Computed values

| Compound | Symmetry | Method | Result | experiment |
|---|---|---|---|---|
| inverse Heusler CoMn2Si | - | r2SCAN meta-GGA | G 116 GPa; modulus of elasticity in tension 283 GPa | - |
| Ti3Mo2 | R-3m | r2SCAN meta-GGA | G 59.0 GPa; modulus of elasticity in tension 158 GPa; Poisson's ratio (μ) 0.33; ρ 6.87 g/cc; bulk modulus 159 GPa; universal anisotropy index A^U 0.42 | - |
| barium neodymium iron oxide (Ba2Nd2Fe4O11) | #65 | r2SCAN+U | G 84 GPa; modulus of elasticity in tension 214 GPa | - |
| intermetallic MgZrCoIr | #216 | r2SCAN meta-GGA | G 65.8 GPa; modulus of elasticity in tension 172 GPa; Poisson's ratio (μ) 0.30; ρ 9.65 g/cc; bulk modulus 146 GPa; universal anisotropy index A^U 0.31 | - |
| C7H10B2O5 | #2 | r2SCAN+rVV10 | G 7.4 GPa; modulus of elasticity in tension 19.2 GPa; Poisson's ratio (μ) 0.31; ρ 1.50 g/cc; bulk modulus 12.8 GPa; universal anisotropy index A^U 4.7 | - |
| Pt2NiSn | P4/mmm | r2SCAN meta-GGA | G 79.1 GPa; modulus of elasticity in tension 210 GPa; Poisson's ratio (μ) 0.33; ρ 15.5 g/cc; bulk modulus 206 GPa; universal anisotropy index A^U 0.15 | - |
| ordered Hg0.8Cd0.2Te | #156 | r2SCAN+rVV10 | G 12.7 GPa; modulus of elasticity in tension 34.7 GPa; Poisson's ratio (μ) 0.36; ρ 7.42 g/cc; bulk modulus 42.6 GPa; universal anisotropy index A^U 0.39 | Hg0.8Cd0.2Te (alloy, F-43m): Young's modulus 48.1 GPa (single crystal, (111) face, Bridgman-grown) |
| intermetallic SrPt2ZnIn | #119 | r2SCAN meta-GGA | G 24.0 GPa; modulus of elasticity in tension 66.4 GPa; Poisson's ratio (μ) 0.38; ρ 10.2 g/cc; bulk modulus 90.8 GPa; universal anisotropy index A^U 0.21 | - |
| double perovskite Ba2CaIrO6 | - | r2SCAN meta-GGA | G 67.2 GPa; modulus of elasticity in tension 170 GPa; Poisson's ratio (μ) 0.27; ρ 6.83 g/cc; bulk modulus 122 GPa; universal anisotropy index A^U 0.36 | - |
| Th5Be4Ga2Ge2Si3 | P-6m2 | r2SCAN meta-GGA | G 73 GPa; modulus of elasticity in tension 177 GPa | - |
| WMnAl | I4mm | r2SCAN meta-GGA | G 121 GPa; modulus of elasticity in tension 296 GPa; Poisson's ratio (μ) 0.22; ρ 10.9 g/cc; bulk modulus 178 GPa; universal anisotropy index A^U 0.30 | - |
| thorium tungsten sulfide (ThW6S8) | #148 | r2SCAN meta-GGA | G 60 GPa; modulus of elasticity in tension 153 GPa | - |
| ruthenium antimonide (RuSb) | #62 | r2SCAN meta-GGA | G 59.8 GPa; modulus of elasticity in tension 159 GPa; Poisson's ratio (μ) 0.33; ρ 10 g/cc; bulk modulus 155 GPa; universal anisotropy index A^U 1.6 | - |
| barium hafnium zirconium nitride (Ba2HfZrN4) | #51 | r2SCAN meta-GGA | G 44 GPa; modulus of elasticity in tension 116 GPa | - |
| intermetallic PdPb2 | #140 | r2SCAN meta-GGA | G 19.5 GPa; modulus of elasticity in tension 53.9 GPa; Poisson's ratio (μ) 0.38; ρ 12.2 g/cc; bulk modulus 74.2 GPa; universal anisotropy index A^U 0.49 | - |
| intermetallic Ti2Zn2Al | #65 | r2SCAN meta-GGA | G 73.3 GPa; modulus of elasticity in tension 182 GPa; Poisson's ratio (μ) 0.24; ρ 5.46 g/cc; bulk modulus 116 GPa; universal anisotropy index A^U 0.48 | - |
| BaLaS4Sc2Se2Tl | #9 | r2SCAN meta-GGA | G 25 GPa; modulus of elasticity in tension 64 GPa | - |
| intermetallic Hf2NiPd | #12 | r2SCAN meta-GGA | G 42.7 GPa; modulus of elasticity in tension 118 GPa; Poisson's ratio (μ) 0.38; ρ 12.6 g/cc; bulk modulus 160 GPa; universal anisotropy index A^U 3.7 | - |
| C6H5BrN2O | #14 | r2SCAN+rVV10 | G 3.8 GPa; modulus of elasticity in tension 10.3 GPa; Poisson's ratio (μ) 0.37; ρ 2.00 g/cc; bulk modulus 12.0 GPa; universal anisotropy index A^U 4.9 | - |
| Ni5AlSe8 | F-43m | r2SCAN meta-GGA | G 34.7 GPa; modulus of elasticity in tension 91.2 GPa; Poisson's ratio (μ) 0.31; ρ 6.01 g/cc; bulk modulus 82.1 GPa; universal anisotropy index A^U 0.54 | - |
| copper zinc tungsten oxide (CuZnW2O8) | #1 | r2SCAN+U | G 53 GPa; modulus of elasticity in tension 140 GPa | - |
| Be3Ge3Mn4O12Se | #218 | r2SCAN+U | G 39.3 GPa; modulus of elasticity in tension 105 GPa; Poisson's ratio (μ) 0.34; ρ 3.96 g/cc; bulk modulus 111 GPa; universal anisotropy index A^U 0.26 | - |
| Mo2AlC | R3m | r2SCAN meta-GGA | G 125 GPa; modulus of elasticity in tension 311 GPa; Poisson's ratio (μ) 0.25; ρ 7.25 g/cc; bulk modulus 204 GPa; universal anisotropy index A^U 0.14 | - |
| hafnium titanium bismuth phosphide (Hf3TiBi2P2) | #156 | r2SCAN meta-GGA | G 68.4 GPa; modulus of elasticity in tension 172 GPa; Poisson's ratio (μ) 0.25; ρ 10.7 g/cc; bulk modulus 116 GPa; universal anisotropy index A^U 0.59 | - |
| Ba2InNbO6 | Fm-3m | r2SCAN meta-GGA | G 87 GPa; modulus of elasticity in tension 221 GPa | - |
| cobalt manganese telluride (Co3MnTe4) | #215 | r2SCAN meta-GGA | G 17.9 GPa; modulus of elasticity in tension 43.8 GPa; Poisson's ratio (μ) 0.23; ρ 5.88 g/cc; bulk modulus 26.7 GPa; universal anisotropy index A^U 0.31 | - |
| half-Heusler BiNiTm | - | r2SCAN meta-GGA | G 58.4 GPa; modulus of elasticity in tension 145 GPa; Poisson's ratio (μ) 0.24; ρ 11.2 g/cc; bulk modulus 92.6 GPa; universal anisotropy index A^U 0.13 | - |
| BaGe3Rh6Si | #187 | r2SCAN meta-GGA | G 80.0 GPa; modulus of elasticity in tension 208 GPa; Poisson's ratio (μ) 0.30; ρ 9.55 g/cc; bulk modulus 174 GPa; universal anisotropy index A^U 0.18 | - |
| intermetallic Ta5RhIr4 | #123 | r2SCAN meta-GGA | G 109 GPa; modulus of elasticity in tension 291 GPa; Poisson's ratio (μ) 0.33; ρ 18.7 g/cc; bulk modulus 287 GPa; universal anisotropy index A^U 0.84 | - |
| AsBe2N3 | #44 | r2SCAN meta-GGA | G 166 GPa; modulus of elasticity in tension 392 GPa | - |
| intermetallic Sc2VFe3 | #194 | r2SCAN meta-GGA | G 55.7 GPa; modulus of elasticity in tension 141 GPa; Poisson's ratio (μ) 0.26; ρ 5.59 g/cc; bulk modulus 97.6 GPa; universal anisotropy index A^U 0.35 | - |
| NSb3Sn2Zn2 | #5 | r2SCAN+rVV10 | G 29 GPa; modulus of elasticity in tension 75 GPa | - |